{"compound": "rock salt lithium iodide", "method": "DFT-PBE", "volume of the conventional unit cell (Z = 4) [Å³]": 218.5}
{"compound": "BeHF", "space_group": "C2, #5", "method": "r2SCAN+rVV10", "unit cell volume [Å³]": 658.1, "number of atoms in the cell": 72}